First-principles data

CsPt2Bi2 [I4/mmm], wavelength: 1550, thickness: 10
functional: DFT-PBE
b* component in CIE L*a*b* color space: 10
chroma C*: 10
α_sol (flat surface): 56 %
daylight transmittance at a film thickness of 10 nm: 35 %
hyperbolic window width ΔE: 0.29 eV
difference in %R between polarizations (λ = 1550 nm): 72 points